Calculated properties

1. CsOsNO$_{3}$ [#62], (010) face, 3.6 Å thick: PBEsol surface ionization energy 6.76 eV
2. SrCa$_{4}$S$_{5}$ [#12]: HLE16 (remark: doubtful) average electron effective mass 0.60 m0
3. CsIr$_{10}$Zn$_{4}$Al$_{4}$As$_{2}$ [#123]: r2SCAN modulus of rigidity 67 GPa, E-modulus 165 GPa
4. Hf7ZrO16 [P1], F on O's site, site 1a at 0.19 0.55 0.4, in the growth that favours it most: r²SCAN with HSE06 band edges defect formation energy with E$_{F}$ halfway between the VBM and CBM -1.33 eV
5. DyAsSe [#62]: r2SCAN bulk modulus 82 GPa
6. CaYPd$_{2}$ [#123]: r2SCAN (remark: metallic, and in good metals electrons carry most of the heat) bulk modulus divided by modulus of rigidity 2.55, longitudinal speed of sound 4.24 km/s, transverse speed of sound 2.15 km/s, Debye velocity 2.41 km/s, Debye characteristic temperature 259 K, minimum lattice contribution to the thermal conductivity 0.62 W/(m·K)
7. CaTiSe$_{3}$ [#194]: r²SCAN+rVV10 reflectance at 450 nm 30 %, reflectance at 550 nm 27 %, reflectance at 633 nm 33 %, reflectance at 650 nm 34 %
8. Ni(IO$_{3}$)$_{2}$·4H$_{2}$O [#14]: r²SCAN+rVV10 avg. Bader vol. (Ni) 8.8 Å^3, avg. Bader vol. (H) 1.6 Å^3, avg. Bader vol. (I) 17.5 Å^3, avg. Bader vol. (O) 15.7 Å^3
9. Cs$_{2}$GeSe$_{3}$ [#12]: r²SCAN's bands fitted to HSE06's (with spin-orbit coupling) electronic band gap used (HSE06 hybrid functional, spin-orbit effects included) 2.65 eV
10. ScMg5Ag6 [Immm]: r2SCAN reflectance at 450 nm 74 %, reflectance at 550 nm 74 %, reflectance at 633 nm 73 %, reflectance at 650 nm 74 %
11. AcGa [#63]: r2SCAN imaginary part of the dielectric constant due to interband transitions at 0.5 eV 43, imaginary part of the dielectric constant due to interband transitions at 0.75 eV 45, imaginary part of the dielectric constant due to interband transitions at 1 eV 34, imaginary part of the dielectric constant due to interband transitions at 1.25 eV 23, imaginary part of the dielectric constant due to interband transitions at 1.5 eV 19, imaginary part of the dielectric constant due to interband transitions at 2 eV 21
12. Cu$_{2}$Fe$_{3}$P$_{6}$TeO$_{24}$ [#1]: r²SCAN+U avg. Bader vol. (Cu) 14.2 Å^3, avg. Bader vol. (Fe) 7.5 Å^3, avg. Bader vol. (P) 2.8 Å^3, avg. Bader vol. (Te) 8.2 Å^3, avg. Bader vol. (O) 15.3 Å^3
13. Sc$_{3}$Ir$_{2}$Zn [#123], (110) face, 6.7 Å thick: PBEsol (remark: doubtful) average DOS within approximately ±0.2 eV of the Fermi level 0.728 states/eV per atom
14. FrUI$_{6}$ [#5]: r²SCAN+U separation of the two highest valence bands in the VBM spin channel 0.05 eV
15. TaWGe [P-62m]: r2SCAN number of electrons in occupied 5d states per Ta atom 4.0, normalized first moment of the occupied Ta 5d projected density of states about E$_{F}$ -2.84 eV, number of electrons in occupied 5d states per W atom 5.2, normalized first moment of the occupied W 5d projected density of states about E$_{F}$ -2.49 eV, number of electrons in occupied 4s states per Ge atom 1.2, normalized first moment of the occupied Ge 4s projected density of states about E$_{F}$ -10.22 eV
16. Rb$_{4}$LiCd$_{3}$F$_{12}$ [#229]: r2SCAN Cd–F nearest-neighbor distance 2.16 angstrom, Li–F nearest-neighbor distance 2.16 angstrom, Rb–F nearest-neighbor distance 3.06 angstrom
17. Li$_{2}$Mg$_{2}$IrAuIn$_{2}$ [#115]: r2SCAN avg. Bader vol. (Li) 3.6 Å^3, avg. Bader vol. (Mg) 6.5 Å^3, avg. Bader vol. (Ir) 35.0 Å^3, avg. Bader vol. (Au) 34.4 Å^3, avg. Bader vol. (In) 23.8 Å^3
18. KBaUCl6 [P-31c, No. 163]: r²SCAN+U total magnetic moment per atom 0.33 μ_B/atom
19. PbSc3N2 [P63/mmc], (0001) surface: r2SCAN surface formation energy 1.67 J/m2
20. La5Zn2N2 [Ima2]: r²SCAN+rVV10 N(E$_{F}$) 0.66 per eV per atom
21. Ni$_{2}$IrPdAl$_{4}$ [#166]: r2SCAN number of electrons in occupied 3p states per Al atom 2.3, normalized first moment of the occupied Al 3p projected density of states about E$_{F}$ -4.69 eV
22. Y$_{6}$PdZn$_{5}$ [#71]: r2SCAN reflectance at 450 nm 44 %, reflectance at 550 nm 45 %, reflectance at 633 nm 49 %, reflectance at 650 nm 49 %
23. hexagonal barium titanium trisulfide [#194]: r²SCAN with spin–orbit coupling (remark: The undoped crystal's own electrons and holes change the coefficient by 10 μV/K or more up to 10²⁰ per cm³ at 300 K, up to 10²⁰ at 600 K and up to 10²¹ at 900 K, and the second set's often at heavier doping and lower temperature too. Those values, of which some even have their sign reversed, hang on the overlap, and on giving electrons and holes the same relaxation time. r2SCAN can close a real gap. HSE06 gives these bands a gap of 0.17 eV) Seebeck coefficient at zero doping and T = 300 K -3 μV/K, Seebeck coefficient at zero doping and T = 600 K -12 μV/K, Seebeck coefficient at zero doping and T = 900 K -2 μV/K
24. CsTaB2O6 [Pmn21], F on O's site, site 2a at 0 0.04 0.38: r²SCAN with HSE06 band edges (remark: further charges may be stable) (0/+) thermodynamic transition level above the valence band edge 4.32 eV, (0/+) thermodynamic transition level below the conduction band edge 0.62 eV